Calculated properties

DFT-r2SCAN gives the NiBi$_2$/GaN(10$\bar{1}$0) interface an interfacial energy of 1.43 J/m².

DFT-r2SCAN predicts that VCrPd$_6$ [P4/mmm] has an electron occupation of the 3d subshell per vanadium atom of 3.7, a V 3d-band center vs. E$_F$ (occupied states) of -1.97 eV, an electron occupation of the 3d subshell per chromium atom of 4.8, a Cr 3d-band center vs. E$_F$ (occupied states) of -1.69 eV, an electron occupation of the 4d subshell per palladium atom of 9.3 and a Pd 4d-band center vs. E$_F$ (occupied states) of -2.95 eV.

PET-OMAD-S+D3(BJ) (machine-learned potential) gives In$_2$GaN$_3$ [P$\bar{4}$m2] a lowest ω$_{opt}$(Γ) (< 0 if imaginary) of 68.07 cm-1.

DFT-r2SCAN predicts that Ir$_{\mathrm{Rh}}$ in Sc$_3$Rh$_2$In$_3$ [P$\bar{6}$2m] (1 in 6) has a substitution energy of -0.03 eV.